Simulation summary

When tetragonal BaAg₃Ge in I4mm is calculated with r2SCAN, the E_above_hull is 60 meV/atom, the energy of cohesion is 3.16 eV/atom, the DOS at the Fermi level is 0.38 per eV per atom, the bare electronic specific heat coefficient γ is 4.45 mJ/(mol K²) and the calculated density is 7.41 g/cm^3.
When monoclinic SrEuCdO₂Cl₂ in Cm is calculated with r2SCAN, the E_above_hull is 133 meV/atom, the energy of cohesion is 4.32 eV/atom, the DOS at the Fermi level is 0.15 per eV per atom, the bare electronic specific heat coefficient γ is 2.52 mJ/(mol K²) and the calculated density is 5.04 g/cm^3.